First-principles data

Ca2 Ga1 Ir4 Si3 in #115 was studied in r²SCAN, where its unit cell volume (Z = 1) equals 169.7 Å³ and its volume per atom equals 16.97 Å³.

Fr1 H2 Na1 in #129 was studied in r²SCAN, where its volume of the conventional unit cell equals 187.4 Å³ and its number of atoms in the cell equals 8.

Be4 Pt5 Zn1 in #123 was studied in r²SCAN, where its unit cell volume (Z = 1) equals 119.2 Å³.

Within r²SCAN+D3(BJ)-ATM, Ag7 Al1 in #225 is found to have a cell volume V of 536.7 Å³ and a number of atoms in the cell of 32.